When CsCl-type ScPt is calculated with revTPSS, the unit cell volume (2 atoms) is 34.92 Å³ and the volume per atom is 17.46 Å³.
When Pd8Au2Sn (C2/m, no. 12) is calculated with r2SCAN, the cell volume is 346.3 Å³ and the number of formula units Z is 2.
We ran r2SCAN on Sc3AlO6 (R3, no. 146) and found that its volume of the unit cell (hexagonal axes) is 323.7 Å³ and its number of formula units Z is 3.
We ran PBE on Co5Ga2P (Pbam, no. 55) and found that its cell volume is 180.5 Å³ and its number of formula units Z is 2.
We ran r2SCAN on Y4Ru2Zn (R-3m, no. 166) and found that its volume of the unit cell (hexagonal axes) is 478.4 Å³ and its number of atoms in the cell is 21.
When MoCrB2 (I4_1md, no. 109) is calculated with r2SCAN, the volume of the conventional unit cell is 150.6 Å³, the number of atoms in the cell is 16 and the volume per atom is 9.410 Å³.
When ZrTaO4 (C2/m, no. 12) is calculated with HSE06, the cell volume is 292.8 Å³ and the number of formula units Z is 4.
When La2CrAlO6 (P4/mmm, no. 123) is calculated with AM05 (remark: not the ground state), the volume of the conventional unit cell is 110.5 Å³, the number of atoms in the cell is 10 and the volume per atom is 11.05 Å³.
We ran PET-OMat-S (machine-learned potential) on GdCoPbSi2 (Aem2, no. 39) and found that its volume of the unit cell (20 atoms) is 389.2 Å³.
We ran r2SCAN+rVV10 on Hf2CI2 (P-3c1) and found that its unit cell volume is 1595 Å³ and its number of formula units Z is 14.
We ran r2SCAN on Ba2LaSi2O2N2F5 (I-4, no. 82) and found that its volume of the unit cell is 831.0 Å³ and its number of formula units Z is 4.
We ran r2SCAN on Ni2O3 (C2/m) and found that its unit cell volume (20 atoms) is 183.8 Å³.
We ran r2SCAN on Cu3AsSeS3 (Cm, no. 8) and found that its volume of the conventional unit cell (Z = 2) is 302.4 Å³ and its volume per atom is 18.90 Å³.
When Ag2Zn2TeO6 (C2/m, no. 12) is calculated with MACE-MPA-0 (machine-learned potential), the volume of the conventional unit cell is 327.0 Å³ and the number of formula units Z is 2.
When CaMg2CdTe3Se (Immm, no. 71) is calculated with PET-MAD-S 1.6 (machine-learned potential), the conventional cell volume is 434.4 Å³ and the number of atoms in the cell is 16.
We ran PBEsol on Hf2SiGeO8 (I-4m2, no. 119) and found that its unit cell volume (24 atoms) is 268.6 Å³ and its volume per atom is 11.19 Å³.
When Zn2InPN4 (Pc, no. 7) is calculated with r2SCAN+rVV10, the cell volume V is 183.8 Å³, the number of atoms in the cell is 16 and the volume per atom is 11.49 Å³.
When Ba2NbMoO6 (Fm-3m) is calculated with PBEsol (remark: not the ground state), the unit cell volume (40 atoms) is 529.0 Å³ and the volume per atom is 13.22 Å³.
When Co2Zn2Ni3 (R3m, no. 160) is calculated with PBEsol, the unit cell volume (hexagonal axes) is 235.0 Å³, the number of atoms in the cell is 21 and the volume per atom is 11.19 Å³.
When HfN (P6_3/mmc, no. 194) is calculated with PBE, the unit cell volume (4 atoms) is 46.46 Å³ and the volume per atom is 11.62 Å³.
When SrRh3Si2 (Imma, no. 74) is calculated with r2SCAN, the unit cell volume is 395.0 Å³ and the number of formula units Z is 4.
We ran r2SCAN on BaSrRhPb (R3m) and found that its unit cell volume (hexagonal axes, Z = 3) is 491.1 Å³ and its volume per atom is 40.93 Å³.
When TaHf2C3 (P-3m1, no. 164) is calculated with PET-MAD-S 1.6 (machine-learned potential), the unit cell volume (6 atoms) is 71.85 Å³.
We ran r2SCAN on SrZn2N2 (P-3m1, no. 164) and found that its cell volume V (5 atoms) is 67.47 Å³.